Ba2Si5N8 [Pmn2_1], Si monovacancy (V_Si), 2a (0, 0.6, 0.47), allowed μ_i giving the lowest defect ΔH_f by r²SCAN with HSE06 band edges (remark: further charges may be stable) → E_form (E_F at midgap) 6.66 eV
Sc2Au4ZnSn [R-3m] by r2SCAN → free-carrier plasma frequency 4.81 eV, rms electron group velocity at E_F 6.15 ×10⁵ m/s, ρλ 14.1 ×10⁻¹⁶ Ω m², ħω_p,min 4.75 eV, largest principal plasma frequency 4.94 eV, resistivity–mean free path product along the best axis 13.3 ×10⁻¹⁶ Ω m²